DFT results

- Ca₂CrN₂ in C2/m: r²SCAN shear modulus 50.1 GPa, Young's modulus 126 GPa, Poisson ratio 0.26, density 3.42 g/cm³, hydrostatic bulk modulus 86.7 GPa, universal anisotropy index 0.33
- V3Sn in Pm-3n: r²SCAN shear modulus 74 GPa, Young's modulus 184 GPa
- HfCo₂Be in Fm3̄m: r²SCAN shear modulus 67 GPa, Young's modulus 172 GPa
- ReO₂F₃ in P2₁/c: r2SCAN+rVV10 shear modulus 15.4 GPa, Young's modulus 36.8 GPa, Poisson ratio 0.20, density 5.81 g/cm³, hydrostatic bulk modulus 20.0 GPa, universal anisotropy index 0.59